Computed values

| compound | space group | system | theory | remark | result | observed |
|---|---|---|---|---|---|---|
| YScZn4 | P6/mmm | - | r²SCAN | - | reflectivity for light of wavelength 450 nm 42 %; reflectivity for light of wavelength 550 nm 49 %; reflectivity for light of wavelength 633 nm 57 %; reflectivity for light of wavelength 650 nm 58 % | - |
| B1 lanthanum monotelluride | - | - | r²SCAN | - | electrical resistivity at 300 K 30.0 μΩ-cm | resistivity 50 μΩ cm (NaCl type) |
| Fe2Ti3Zn | P4/mmm, #123 | - | HSE | - | calculated E_g 0.00 eV | - |
| BK3O3 | P6_3/m, #176 | - | MACE-MPA-0+D3(BJ) (machine-learned potential) | - | c44 6.97 GPa; polycrystalline Poisson's ratio ν (Hill average) 0.332; longitudinal sound velocity v_l (polycrystalline) 4.103 km/s; polycrystalline transverse sound velocity 2.059 km/s; Debye characteristic temperature from elastic data 240.2 K | - |
| FNa5O16Si4Y4 | I-4, #82 | - | r²SCAN | without LO-TO splitting | top zone-centre optical mode 977 cm-1 | - |
| AlBiBr6 | P-1, #2 | free carriers (electrons) | HSE06 + spin-orbit coupling | - | Seebeck coefficient at 900 K and a carrier concentration of 1e+18 cm⁻³ -682 μV K⁻¹; Seebeck coefficient at 900 K and a carrier concentration of 1e+19 cm⁻³ -483 μV K⁻¹; Seebeck coefficient at 900 K and a carrier concentration of 1e+20 cm⁻³ -284 μV K⁻¹; Seebeck coefficient at 900 K and a carrier concentration of 1e+21 cm⁻³ -71 μV K⁻¹ | - |
| MnO4V | Imma, #74 | - | r2SCAN+U | - | √⟨u²⟩ per Cartesian component for Mn at 298 K 0.070 angstrom; √⟨u²⟩ per Cartesian component for V at 298 K 0.063 angstrom; √⟨u²⟩ per Cartesian component for O at 298 K 0.080 angstrom | - |
| Ba2Cu2Cd2Te5 | P1 | - | SevenNet-l3i5 (machine-learned potential) | - | relative energy E_rel (reference: C2/m ordering) 28.19 meV/atom | - |
| FeGeHf2 | P2_1/m, #11 | - | r²SCAN | - | density of states at the Fermi level with spin-orbit coupling 0.45 per eV per atom | - |
| STeW | R3m, #160 | (0001) biaxial strain, ε = +2% | SevenNet-0+D3(BJ) (machine-learned potential) | - | strain energy 7.470 meV/atom; mean in-plane stress σ_∥ (positive = tensile) 2.891 GPa | - |
| Br2FLa | P6_3/mmc, #194 | - | r2SCAN+rVV10 | - | ⟨q_Bader⟩(La) 2.16 e; ⟨q_Bader⟩(Br) -0.67 e; ⟨q_Bader⟩(F) -0.82 e | - |
| C4Ca3Fe4La | I4mm, #107 | - | GGA-PBEsol | - | lowest Γ-point phonon frequency excluding acoustic modes (imaginary reported as negative) 92.09 cm-1 | - |
| lanthanum diarsenide (LaAs2) | Cc, #9 | S_As, 4a site (0.2, 0.38, 0.1), most favorable growth conditions for the defect | r2SCAN with HSE06 band edges | further charges may be stable | formation energy (E_F = E_g/2) 0.51 eV | - |
| a-Hf0.34Al0.31Si0.29La0.06O1.483N0.222 | - | - | r2SCAN+rVV10 | a learned potential made the glass; this method failed its lab check; its conductivities tend to be low | Allen–Feldman thermal conductivity κ_AF at 300 K 0.750 W m⁻¹ K⁻¹; thermal diffusivity α at 300 K 0.335 mm²/s | - |
| RuSbTa(110) surface | F-43m, #216 | - | r²SCAN | - | surface IP 4.33 eV | - |
| Ga2Se2Te | Cc, #9 | - | r2SCAN+rVV10 | - | Pugh's ratio B/G 1.59; P-wave velocity V_P 3.38 km/s; speed of sound (transverse waves) 1.98 km/s; mean acoustic wave velocity 2.19 km/s; Debye temperature 217 K; minimal lattice thermal conductivity (k_min) 0.45 W m⁻¹ K⁻¹ | - |
| ScTi2V | P4/mmm | - | r²SCAN | - | average volume per atom 18.6 Å3/atom | - |
| CrIr2 | Fmmm, #69 | - | GGA-PBEsol | doubtful: it relaxed to a cell whose proportions differ from the given one's by over 8% | calculated E_g 0.00 eV | - |
| Ge2Nb3Ru3Si | P31m, #157 | - | r²SCAN | metallic, and in good metals electrons carry most of the heat | Pugh's ratio B/G 2.15; P-wave velocity V_P 6.29 km/s; speed of sound (transverse waves) 3.37 km/s; mean acoustic wave velocity 3.76 km/s; Debye temperature 453 K; minimal lattice thermal conductivity (k_min) 1.2 W m⁻¹ K⁻¹ | - |
| C9H14CdN3NaO10 | P-1, #2 | - | r2SCAN+rVV10 | - | shear modulus of elasticity 10.4 GPa; modulus of elasticity in tension 27.8 GPa; Poisson's ratio 0.33; density 2.21 g/cm³; bulk modulus B 19.8 GPa; universal anisotropy factor A_U 3.7 | - |
| CaIrO8Ti2 | Cmmm, #65 | neutral V_O (next to 2 Ti), 24-atom simulation cell | HSE | - | DOS within ~0.4 eV of E_F 0.262 states/eV per atom | - |
| AlBiO4 | Cmmm, #65 | - | r²SCAN | - | K_0 194 GPa | - |
| ScZr2 | C2/m, #12 | - | r²SCAN | - | Fermi-level DOS projected onto Sc 3d orbitals (per eV per Sc atom) 1.02; Fermi-level DOS projected onto Zr 4d orbitals (per eV per Zr atom) 0.79 | - |
| BaIr4Se8 | C2/m, #12 | - | r²SCAN | - | stiffness coefficient c44 46.4 GPa; stiffness coefficient c55 59.2 GPa; stiffness coefficient c66 51.3 GPa; stiffness coefficient c15 3.4 GPa; stiffness coefficient c25 8.3 GPa; stiffness coefficient c35 -3.6 GPa | - |